With DFT (r2SCAN), we obtain for Hf2RhIn (space group P4/mmm) a states at Fermi level with spin-orbit coupling of 0.69 per eV per atom.